Simulation summary

PrO [Fm-3m]; DFT-r2SCAN; interband ε2 (0.5 eV): 0.00; interband ε2 (0.75 eV): 0.05; interband ε2 (1 eV): 0.70; interband ε2 (1.25 eV): 1.5; interband ε2 (1.5 eV): 1.8; interband ε2 (2 eV): 1.7